Computed values

Crystal, Symmetry, Theory, Remark, Total spin moment [μB per formula unit]
monoclinic MnFe6, C2/m, r2SCAN, not the ground state, 17.80
orthorhombic Mn2CoNi, Cmmm, rev-vdW-DF2, another spin order may be lower, 2.48
triclinic HgZrS2, P-1, vdW-DF3-opt2, -, 0.00
rhombohedral LaFeO3, R-3c, r²SCAN+U, -, 0.00
tetragonal Y3Fe2Hg, P4/mmm, r2SCAN, not the ground state; doubtful: it relaxed to a cell whose proportions differ from the given one's by over 8%, 3.70
orthorhombic NaAgMoO4, I2_12_12_1, r2SCAN, -, 0.00
orthorhombic Mn2Fe2PdNi, Amm2, r2SCAN, another spin order may be lower, 13.35
TiPN3, Amm2, r2SCAN, -, 0.00
quaternary Heusler MnCoNiSn, -, r2SCAN, -, 5.97
tetragonal Fe5RhNi2, I4/mmm, r2SCAN, another spin order may be lower, 16.04
cubic Ba2RuBO6, Fm-3m, r²SCAN+SOC, not the ground state, 2.99
trigonal MnVP2, P-3m1, LDA, other calculations of this phase find no net moment, 1.35
Chevrel-phase NpMo6Se8, -, r2SCAN, other calculations of this phase find no net moment, 3.44
cubic LaPtB, P2_13, r2SCAN, -, 0.00
eldfellite (sodium iron(III) sulfate), -, r²SCAN+U, -, 0.00
monoclinic Th3U2Pd2Pt13, C2/m, r²SCAN+rVV10, -, 0.00
cubic BaPt2, P4_332, PBE, -, 0.00
orthorhombic BiMnAlO5, Pbam, r²SCAN+U, -, 0.00
tetragonal GdPt, I4_1/amd, r2SCAN, -, 7.47
monoclinic magnesium alanate, C2/m, r2SCAN, -, 0.00
cubic Nd3Au3Bi4, I-43d, r²SCAN+rVV10, 4f moments left out, 0.00
Sm3BiO7, Cmcm, r2SCAN, 4f moments left out, 0.00
Ti2Ge3Se, Cmcm, r2SCAN, -, 0.00
tetragonal CrSn3, I4/mmm, HSE06, another spin order may be lower, 4.34
tetragonal La2Pd4GaGe3, P-4m2, r2SCAN, -, 0.00
tetragonal CrPd2Cu, P4/mmm, r2SCAN, -, 0.00
tetragonal CaFeSn, P4/nmm, PBEsol, other calculations of this phase find no net moment, 2.37
tetragonal silver iron sulfide, I-4, AM05, -, 0.00
InIr3S6, P2, r2SCAN, -, 0.00
FeCoPd3, R3m, TM, another spin order may be lower, 5.84
TlAgMoCl6, P21, r²SCAN+U+rVV10, -, 2.00
rhombohedral KCrTe2, R-3m, r²SCAN+rVV10, -, 3.0